LuKSe2 (space group P-3m1) by r²SCAN → unit-cell volume 112.9 Å³, number of atoms in the cell 4
AlSr3NaSb2Se2 (space group P2/m) by r²SCAN → conventional cell volume (18 atoms) 552.1 Å³
Zn2Mg3Ba (space group P6/mmm) by r²SCAN → unit-cell volume 151.1 Å³, number of formula units Z 1
Sc6TeS4 (space group C2/m) by MACE-MPA-0 (machine-learned potential) → unit-cell volume (22 atoms) 436.0 Å³, volume per atom 19.82 Å³
SnPtTm (space group P-62m) by r²SCAN → unit cell volume 189.0 Å³, number of atoms in the cell 9, volume per atom 21.00 Å³
α-CaF2 by GGA-PBEsol → unit-cell volume 159.8 Å³, number of atoms in the cell 12
CaY2SnO6 (space group R3) by r²SCAN → volume of the unit cell (hexagonal axes) 416.4 Å³, number of atoms in the cell 30, volume per atom 13.88 Å³
PdPtTe2Se2 (space group P3m1) by GGA-PBEsol → volume of the conventional unit cell 259.7 Å³, number of atoms in the cell 12